Computed values

Within r2SCAN+rVV10 shifted to the HSE06 gap, LiBa2UTe5 in #36 is found to have a refractive index at 589 nm (along a) of 2.63, a refractive index at 589 nm (along b) of 2.93 and a refractive index at 589 nm (along c) of 2.54.

R-3m Sb(0001) grown on F-43m ZnS(110) was studied in r2SCAN+rVV10 (remark: this method failed a lab check: work of separation), where its work of separation equals 0.32 J/m².

Within r2SCAN+U, Ba2FeGe2O7 in P-421m is found to have a field gradient Vzz (Ba) of -11.2 ×10²¹ V/m², a field gradient's asymmetry (Ba) of 0.23, a quadrupole coupling size (Ba) of 63.7 MHz, a highest NQR line (Ba) of 32.1 MHz, a field gradient Vzz (Fe) of -14.6 ×10²¹ V/m² and a field gradient's asymmetry (Fe) of 0.00.

InSiO3 in #162 was studied in HSE06, where its calculated least direct gap equals 4.35 eV and its calculated band gap with spin-orbit coupling equals 4.36 eV.

Within r²SCAN, CaLa3Fe in #221 is found to have a volume of 34.7 Å³/atom.

Within r2SCAN + spin-orbit coupling, ditin trioxide in #12 is found to have a undoped conductivity over relaxation time (best conducting, 900 K) of 0.0012 ×10¹⁸ per Ω m s, a undoped conductivity over relaxation time (second, 900 K) of 0.00087 ×10¹⁸ per Ω m s and a undoped conductivity over relaxation time (third, 900 K) of 0.00077 ×10¹⁸ per Ω m s.

Within r²SCAN, Hf2Au2Al in #65 is found to have a field gradient Vzz (Al) of 1.59 ×10²¹ V/m² and a field gradient's asymmetry (Al) of 0.02.

BaCrF4 in #12 was studied in r2SCAN+U, where its elastic constant (C46) equals -3.0 GPa.

Within r²SCAN, tribarium diphosphide in #164 is found to have a lowest optical phonon at the zone centre (negative if imaginary) of 69.60 cm⁻¹.

MgZn4Se2Te3 in R3m (+1% uniaxial strain along [11-20]) was studied in MACE-MPA-0 (machine-learned potential), where its volume equals 28.4 Å³/atom.

Lu4Sc2IrO12 in P1 was studied in r²SCAN, where its net magnetic moment equals 0.16 μB/atom.

A neutral Y vacancy in Y3Ni6Al2 in Im-3m (Y-rich) was studied in r²SCAN, where its unrelaxed formation energy equals 3.49 eV.